* CoVSi (F-43m): DFT-r2SCAN average frequency weighted by the V partial VDOS 272 cm^-1, average frequency weighted by the Co partial VDOS 264 cm^-1, average frequency weighted by the Si partial VDOS 344 cm^-1
* ThTe<sub>3</sub> (P2<sub>1</sub>/m): r2SCAN+rVV10 average frequency weighted by the Th partial VDOS 97 cm^-1, average frequency weighted by the Te partial VDOS 97 cm^-1
* aluminate sodalite Al<sub>6</sub>Ca<sub>4</sub>O<sub>12</sub>S: DFT-r2SCAN average frequency weighted by the Ca partial VDOS 207 cm^-1, average frequency weighted by the Al partial VDOS 492 cm^-1, average frequency weighted by the O partial VDOS 477 cm^-1, average frequency weighted by the S partial VDOS 194 cm^-1
* LiRbSO<sub>4</sub> (P2<sub>1</sub>/c): DFT-r2SCAN average frequency weighted by the Rb partial VDOS 75 cm^-1, average frequency weighted by the Li partial VDOS 429 cm^-1, average frequency weighted by the S partial VDOS 683 cm^-1, average frequency weighted by the O partial VDOS 492 cm^-1
* VNbO<sub>4</sub> (C2/m): r2SCAN+U average frequency weighted by the Nb partial VDOS 267 cm^-1, average frequency weighted by the V partial VDOS 294 cm^-1, average frequency weighted by the O partial VDOS 437 cm^-1
* Cs<sub>2</sub>H<sub>2</sub>P<sub>2</sub>O<sub>7</sub> (C2/c): DFT-r2SCAN average frequency weighted by the Cs partial VDOS 58 cm^-1, average frequency weighted by the H partial VDOS 1575 cm^-1, average frequency weighted by the P partial VDOS 622 cm^-1, average frequency weighted by the O partial VDOS 491 cm^-1
* MnCr2O8 (P-3): r2SCAN+U+rVV10 average frequency weighted by the Mn partial VDOS 317 cm^-1, average frequency weighted by the Cr partial VDOS 438 cm^-1, average frequency weighted by the O partial VDOS 452 cm^-1
* Ta<sub>6</sub>Ca<sub>4</sub>O<sub>19</sub> (I23): DFT-r2SCAN average frequency weighted by the Ca partial VDOS 172 cm^-1, average frequency weighted by the Ta partial VDOS 165 cm^-1, average frequency weighted by the O partial VDOS 447 cm^-1
* Lu2GeO5 (P21/c): DFT-r2SCAN average frequency weighted by the Lu partial VDOS 137 cm^-1, average frequency weighted by the Ge partial VDOS 304 cm^-1, average frequency weighted by the O partial VDOS 452 cm^-1
* Bi<sub>2</sub>CaTe<sub>4</sub> (R-3m): r2SCAN+rVV10 average frequency weighted by the Ca partial VDOS 161 cm^-1, average frequency weighted by the Bi partial VDOS 70 cm^-1, average frequency weighted by the Te partial VDOS 91 cm^-1
* GdP5 (P21/m): DFT-r2SCAN arithmetic mean of the phonon frequencies 267 cm^-1, first-moment Debye temperature 512 K, largest gap in the phonon spectrum 85 cm^-1, zero-point vibrational energy 49.7 meV per atom, gravimetric heat capacity at constant volume (298 K) 0.408 J/(g K)
* D8m W<sub>5</sub>Si<sub>3</sub>: DFT-r2SCAN average frequency weighted by the W partial VDOS 141 cm^-1, average frequency weighted by the Si partial VDOS 356 cm^-1